First-principles data

formula  symmetry  case  functional  remark  result
Ba2AuP  Fm-3m  (111) surface  r²SCAN+rVV10  may be polar  surface energy per unit area 0.75 J m⁻²
MoMg3O6  R3, #146  -  r²SCAN  -  wavenumber of the most intense Raman band 791 cm⁻¹; percentage of the total Raman spectral area in the strongest line 28; scattering efficiency of the strongest Raman-active phonon 300 ×10⁻⁹ per cm per sr; sum of the scattering efficiencies of all Raman lines 1100 ×10⁻⁹ per cm per sr; ⟨ε∞⟩ 4.25
Cs2LiYB6H24  Fm-3, #202  -  r²SCAN  -  frequency of the strongest IR mode 2303 cm⁻¹; intensity of the strongest IR band 3188 km/mol; total intensity of the IR-active modes 14324 km/mol; frequency of the highest polar LO mode 2510 cm⁻¹
Ti3V2P3  P63/mcm  -  r²SCAN  -  width of the energy range where the principal components of Re ε differ in sign 0.00 eV; absorptive part ε2 of the interband dielectric function averaged from 800 to 2500 nm 46
ordered Mg0.4Zn0.6S0.2Se0.8  R3m, #160  -  GGA-PBEsol  -  B0 59 GPa
Pb2NbO2(SeO3)2Cl  P21  -  r²SCAN  -  dimensionless Fröhlich coupling strength for electrons 6.81; Fröhlich coupling constant α for holes 8.10; effective longitudinal optical phonon frequency 43 meV
C20H16MnN6O10  P-1, #2  -  r²SCAN+rVV10  -  E_above_hull 169 meV/atom; atomization energy per atom 5.23 eV atom⁻¹; mass density 1.87 g/cc
HgZn2STe2  P3m1  In substituting for Zn (next to 4 Te), 1 in 8  LDA  -  computed highest occupied to lowest unoccupied eigenvalue gap 0.000 eV
AuYSi  Pmmm, #47  -  r²SCAN  -  absorptive part of the interband relative permittivity at 0.5 eV 20; absorptive part of the interband relative permittivity at 0.75 eV 19; absorptive part of the interband relative permittivity at 1 eV 18; absorptive part of the interband relative permittivity at 1.25 eV 16; absorptive part of the interband relative permittivity at 1.5 eV 14; absorptive part of the interband relative permittivity at 2 eV 13
AlMoO9P2  P4/ncc, #130  -  r²SCAN+U  -  298 K rms displacement ⟨u_c²⟩^(1/2) of oxygen atoms 0.135 Å; root mean square atomic displacement (O, ⊥ c, 298 K) 0.114 Å
KCsSiF6  P312, #149  -  r²SCAN  -  E_above_hull 60 meV/atom; atomization energy per atom 4.64 eV atom⁻¹; mass density 2.89 g/cc
Al2EuSi2  P-3m1, #164  -  r²SCAN  -  on-site magnetic moment m_Eu 6.76 Bohr magnetons; on-site magnetic moment m_Si -0.03 Bohr magnetons